First-principles data

We ran r2SCAN+rVV10 on Cd3Se2S [Cc] and found that its cadmium phonon band centre is 99 cm⁻¹, its selenium phonon band centre is 150 cm⁻¹ and its sulfur phonon band centre is 247 cm⁻¹.
When Al4SnS7 [Pc] is calculated with DFT-r2SCAN, the aluminum phonon band centre is 329 cm⁻¹, the tin phonon band centre is 84 cm⁻¹ and the sulfur phonon band centre is 253 cm⁻¹.